Calculated properties

Within DFT (r2SCAN), tetragonal PtLa2RaO5 in P4/mbm, tetragonal is found to have an in-plane (ab) hole effective mass of 4.4 m_e and a hole mass parallel to the c-axis of 1.3 m_e.
Within DFT (r2SCAN), orthorhombic GaMg2SbN4 in Pmn21, orthorhombic is found to have a mh* (∥ a) of 0.75 m_e, a hole mass parallel to the c-axis of 3.4 m_e and an effective hole mass parallel to b of 8.8 m_e.